1. CaMnSb2 (P4/nmm): DFT (PBE) conventional cell volume (Z = 2) 203.8 Å³
2. Sc$_3$Cu$_2$Si$_4$ (C2/m, no. 12): DFT (r2SCAN) volume of the unit cell 285.8 Å³, number of formula units Z 2